r2SCAN+rVV10 predicts that AsBaZr (No. 129) has a mean Bader basin volume (Ba) of 41.6 Å³, a mean Bader basin volume (Zr) of 18.9 Å³ and a mean Bader basin volume (As) of 37.1 Å³.